Computed values

## tetragonal La2NiN2 [I4/mmm], (211) slab, nonmagnetic calculation
r2SCAN results
γ_surf: 1.08 J/m²

## monoclinic Ba2SnF8 [C2/m]
r2SCAN results
remark: has imaginary modes
minimum phonon frequency (negative if imaginary): -20 cm-1
phonon cutoff frequency: 635 cm-1
highest Γ-point LO phonon wavenumber: 635 cm-1